Simulation summary

chromium(III) nitride (CrN) [No. 187] / GGA-PBEsol / lowest optical phonon at the zone centre (negative if imaginary) 597.5 cm⁻¹ / mean linear thermal expansion coefficient at 300 K 5.646 10⁻⁶/K / thermal expansion coefficient across the c axis at 300 K 6.152 10⁻⁶/K / thermal expansion coefficient along the c axis at 300 K 4.633 10⁻⁶/K / mean Grüneisen parameter at 300 K 1.782 / heat capacity at constant pressure at 300 K 35.08 J/(mol K) [expt.: CrN (Fm-3m): linear thermal expansion coefficient 9.4 10⁻⁶/K (film, arc evaporation PVD coating), linear thermal expansion coefficient 9.4 10⁻⁶/K (film, industrial PVD coating), heat capacity 47 J/(mol K) (294 K, approximate value)]
Mn2RbCs2F7 [No. 139] / r2SCAN+U / isochoric heat capacity (50 K) 90 J/(mol K) / isochoric heat capacity (100 K) 181 J/(mol K) / isochoric heat capacity (200 K) 254 J/(mol K) / isochoric heat capacity (298 K) 276 J/(mol K) / isochoric heat capacity (600 K) 293 J/(mol K) / isochoric heat capacity (1000 K) 298 J/(mol K)